We ran PET-MAD-S 1.6 (machine-learned potential) on Cs2GeCl6 (Fm-3m, #225) and found that its volume of the conventional unit cell is 1101 Å³ and its number of formula units Z is 4.

When CaTiSiO5 (C2/c, #15) is calculated with optB86b-vdW, the volume of the conventional unit cell is 369.3 Å³ and the number of atoms in the cell is 32.

When Ba2PbGeF12 (C2/m, #12) is calculated with BLYP, the volume of the conventional unit cell is 523.9 Å³ and the number of atoms in the cell is 32.

When C8H10BaN4O8 (P-1, #2) is calculated with r2SCAN+rVV10, the volume of the conventional unit cell (Z = 2) is 590.9 Å³ and the volume per atom is 9.530 Å³.

We ran rev-vdW-DF2 on cubic BaZrO3 (Pm-3m) and found that its volume of the conventional unit cell (5 atoms) is 74.81 Å³.

We ran r²SCAN on Cu2HfO4 (I41/a) and found that its volume of the conventional unit cell (28 atoms) is 281.7 Å³.

We ran MACE-MPA-0+D3(BJ) (machine-learned potential) on La5AlO9 (P3m1, #156) and found that its volume of the conventional unit cell (15 atoms) is 224.8 Å³.

When LaO2 (C2/m) is calculated with WC, the volume of the conventional unit cell is 182.9 Å³, the number of atoms in the cell is 12 and the volume per atom is 15.24 Å³.

We ran MACE-MPA-0 (machine-learned potential) on YTaS4 (P-4m2, #115) and found that its volume of the conventional unit cell (Z = 1) is 123.7 Å³.

We ran r²SCAN on Fr2Tl3Sb (C2/c, #15) and found that its volume of the conventional unit cell is 1090 Å³ and its number of formula units Z is 4.

We ran PBE+rVV10L on CuPt-ordered InAs0.5Sb0.5 and found that its volume of the conventional unit cell (hexagonal axes, 12 atoms) is 389.5 Å³.

When In4GaAs2P3 (R3m, #160) is calculated with LDA, the volume of the conventional unit cell (hexagonal axes) is 747.6 Å³ and the number of atoms in the cell is 30.

When In2Ga3N3Bi2 (R3m, #160) is calculated with GGA-PBEsol, the volume of the conventional unit cell (hexagonal axes, 30 atoms) is 560.1 Å³ and the volume per atom is 18.67 Å³.

When GeTiO3 (Amm2, #38) is calculated with GGA-PBE, the volume of the conventional unit cell (10 atoms) is 126.5 Å³ and the volume per atom is 12.65 Å³.

We ran r2SCAN+rVV10 on CdZnTe2 (I-42d, #122) and found that its volume of the conventional unit cell is 498.6 Å³, its number of formula units Z is 4 and its volume per atom is 31.16 Å³.

When CaAuAs (Cmc2_1, #36) is calculated with r²SCAN (remark: doubtful), the volume of the conventional unit cell is 268.5 Å³ and the number of formula units Z is 4.